DFT results

La₆MgS₁₄Sn₂ (P3), 119Sn Mössbauer spectrum by r²SCAN => mean isomer shift against CaSnO3 or SnO2 1.32 mm/s
AuCsTe (Cmcm) by PBEsol+D3(BJ) => mean electronic relative permittivity 5.712, long-wavelength refractive index (mean over directions) 2.390